DFT results

crystal  space group  method  result
TiCoRhIr  Pmmm  r2SCAN meta-GGA  V_zz at the Ti nucleus 1.48 ×10²¹ V/m²; EFG asymmetry (Ti) 0.10; Ti NQCC (absolute value) 8.85 MHz; highest Ti NQR frequency 1.90 MHz; V_zz at the Co nucleus 1.94 ×10²¹ V/m²
ZnZr6N3  P21/m, No. 11  r2SCAN meta-GGA  V_zz at the Zn nucleus 5.71 ×10²¹ V/m²; EFG asymmetry (Zn) 0.45; Zn NQCC (absolute value) 16.8 MHz; highest Zn NQR frequency 4.88 MHz
InGa2Te4  P-42m, No. 111  r2SCAN+rVV10  V_zz at the In nucleus 2.33 ×10²¹ V/m²; EFG asymmetry (In) 0.00; In NQCC (absolute value) 43.5 MHz; highest In NQR frequency 7.26 MHz; V_zz at the Ga nucleus -0.78 ×10²¹ V/m²; EFG asymmetry (Ga) 0.37
CeScSi3  Cmcm  r2SCAN meta-GGA  V_zz at the Sc nucleus -1.01 ×10²¹ V/m²; EFG asymmetry (Sc) 0.24; Sc NQCC (absolute value) 5.36 MHz; highest Sc NQR frequency 1.14 MHz
Er3FeSi3  C2/m, No. 12  r2SCAN meta-GGA  V_zz at the Fe nucleus -2.76 ×10²¹ V/m²; EFG asymmetry (Fe) 0.59
TlOsOCl4  C2/m, No. 12  r2SCAN+rVV10  V_zz at the Tl nucleus 4.39 ×10²¹ V/m²; V_zz at the O nucleus 4.90 ×10²¹ V/m²; EFG asymmetry (O) 0.05; O NQCC (absolute value) 3.03 MHz; highest O NQR frequency 0.909 MHz
MgSnSb2  I-42d  r2SCAN+rVV10  V_zz at the Mg nucleus 0.23 ×10²¹ V/m²; EFG asymmetry (Mg) 0.00; Mg NQCC (absolute value) 1.08 MHz; highest Mg NQR frequency 0.325 MHz; V_zz at the Sn nucleus 0.56 ×10²¹ V/m²; EFG asymmetry (Sn) 0.00
Pt2CoGe  Fmmm, No. 69  r2SCAN meta-GGA  V_zz at the Co nucleus 1.05 ×10²¹ V/m²; Co NQCC (absolute value) 10.7 MHz; highest Co NQR frequency 2.26 MHz; V_zz at the Ge nucleus -5.06 ×10²¹ V/m²; EFG asymmetry (Ge) 0.64
HfMnFe4  F-43m, No. 216  r2SCAN meta-GGA  V_zz at the Hf nucleus 0.00 ×10²¹ V/m²; V_zz at the Mn nucleus 0.00 ×10²¹ V/m²; V_zz at the Fe nucleus -3.79 ×10²¹ V/m²; EFG asymmetry (Fe) 0.00
NiPt8Cu2  C2/m, No. 12  r2SCAN meta-GGA  V_zz at the Ni nucleus 3.47 ×10²¹ V/m²; EFG asymmetry (Ni) 0.79; Ni NQCC (absolute value) 13.6 MHz; highest Ni NQR frequency 7.46 MHz; V_zz at the Cu nucleus 0.89 ×10²¹ V/m²; EFG asymmetry (Cu) 0.87
CaLa2O2  I4/mmm, No. 139  r2SCAN+rVV10  V_zz at the Ca nucleus -0.27 ×10²¹ V/m²; EFG asymmetry (Ca) 0.00; Ca NQCC (absolute value) 0.267 MHz; highest Ca NQR frequency 0.057 MHz; V_zz at the La nucleus 4.25 ×10²¹ V/m²; EFG asymmetry (La) 0.00
C14H10BrF3O4  P-1  r2SCAN+rVV10  V_zz at the Br nucleus 72.2 ×10²¹ V/m²; EFG asymmetry (Br) 0.06; Br NQCC (absolute value) 539 MHz; highest Br NQR frequency 270 MHz
Nd2AlO3N  I4mm, No. 107  r2SCAN meta-GGA  V_zz at the Al nucleus 1.03 ×10²¹ V/m²; EFG asymmetry (Al) 0.00; Al NQCC (absolute value) 3.67 MHz; highest Al NQR frequency 1.10 MHz; V_zz at the N nucleus -1.37 ×10²¹ V/m²; EFG asymmetry (N) 0.00
Sr4PbCeO8  P2/m  r2SCAN meta-GGA  V_zz at the Pb nucleus -32.6 ×10²¹ V/m²; EFG asymmetry (Pb) 0.70; V_zz at the Ce nucleus 19.8 ×10²¹ V/m²; EFG asymmetry (Ce) 0.12
La2TiPd3As4  P-4m2, No. 115  r2SCAN meta-GGA  V_zz at the La nucleus 0.15 ×10²¹ V/m²; EFG asymmetry (La) 0.01; La NQCC (absolute value) 0.728 MHz; highest La NQR frequency 0.156 MHz; V_zz at the Ti nucleus -1.53 ×10²¹ V/m²; EFG asymmetry (Ti) 0.00
Fe-cordierite (Fe2Al4Si5O18)  -  r2SCAN+U  V_zz at the Fe nucleus 16.8 ×10²¹ V/m²; EFG asymmetry (Fe) 0.53